Calculations on K₂BaSrI₆ [R3] (-1% isotropic strain within the (0001) plane) with r2SCAN yield a lowest ω_opt(Γ) (< 0 if imaginary) of 26.52 cm^-1, a mean high-frequency relative permittivity of 2.913, a zero-frequency electronic refractive index (directional average) of 1.707 and a linear birefringence (e-ray index minus o-ray index) of 0.003. With PET-OMat-S (machine-learned potential), we obtain for CuSiP₂ [P4̄m2] a lowest ω_opt(Γ) (< 0 if imaginary) of 120.0 cm^-1. With PET-MAD-S 1.6 (machine-learned potential), we obtain for Ga₅N₂AsSb₂ [Cm] a lowest ω_opt(Γ) (< 0 if imaginary) of 59.42 cm^-1. With Stillinger-Weber (force field), we obtain for Hg₂ZnSeTe₂ [Imm2] (uniaxial strain ∥ [100]: -3.6%, transverse dimensions constant) a lowest ω_opt(Γ) (< 0 if imaginary) of 45.55 cm^-1.